formula & symmetry & case & method & remark & result \\
\hline
zinc iodide ZnI3 & C2 & - & r²SCANh & - & optical dielectric constant 4.16; min. optical phonon freq. (Γ point) 29 cm⁻¹; maximum zone-center phonon frequency with LO-TO splitting 198 cm⁻¹ \\
intermetallic TiPdCuAu & I-4m2 & - & DFT (r2SCAN) & - & magnetic polarization J 0.12 T; DOS spin polarization at EF 29 % \\
silver magnesium gallium selenide AgMgGaSe3 & Cm & v_Ag & DD-RSH-CAM & further charges may be stable & (+/0) thermodynamic transition level above the valence band edge 0.20 eV; (+/0) thermodynamic transition level below the conduction band edge 1.66 eV; (0/-) thermodynamic transition level above the valence band edge 0.37 eV; (0/-) thermodynamic transition level below the conduction band edge 1.49 eV \\
intermetallic Fe7Co4Ga & P-1 & - & DFT (r2SCAN) & - & ΔHf -0.14 eV atom⁻¹ \\
intermetallic Ti8PdAg3 & P4/mmm & - & DFT (r2SCAN) & - & second-order elastic constant C11 219 GPa; second-order elastic constant C12 45.7 GPa; second-order elastic constant C13 113 GPa; second-order elastic constant C33 159 GPa; second-order elastic constant C44 78.9 GPa; second-order elastic constant C66 33.0 GPa \\
zinc oxide (ZnO) & P63mc & Li_i, defect formation energy minimized over growth conditions & r²SCAN with HSE06 band edges & - & energy of defect formation with the Fermi level at the gap centre -0.51 eV \\
intermetallic MgAu5Ga & P4/mmm & (001) face, a half-occupied layer of Ga termination above 2 Au & DFT (r2SCAN) & - & mean tensile surface stress (τ11 + τ22)/2 2.4 N/m \\
PZT 25/75 (Pb4ZrTi3O12) & I4mm & Tl_Pb & DD-RSH-CAM & - & (+/-) thermodynamic transition level above the valence band edge 1.06 eV; (+/-) thermodynamic transition level below the conduction band edge 2.85 eV \\
amorphous tantalum zirconium titanium oxide (Zr/(Ta+Zr+Ti) = 0.38, Ti/(Ta+Zr+Ti) = 0.19) & - & - & r²SCAN+rVV10 & a learned potential made the glass & volumetric mass density 6.49 g cm⁻³ \\
BCCa3Cl2N & Pnma & - & DFT (r2SCAN) & - & static dielectric constant 9.8 \\
nickel scandium oxide Ni2Sc2O7 & Fd-3m & Sc_i, in equilibrium with the host's decomposition products & r²SCAN with HSE06 band edges & - & energy of defect formation with the Fermi level at the gap centre 3.89 eV \\
BaCo2S3 & Cmcm & - & r²SCAN shifted to the HSE06 gap & - & refractive index in the long-wavelength limit 2.55; optical dielectric constant 6.51; optical constant n at 589 nm 2.91; optical birefringence (λ → ∞) 0.360; birefringence (λ = 589 nm) 0.575; absorption threshold for vertical transitions at α = 1 μm⁻¹ 2.44 eV \\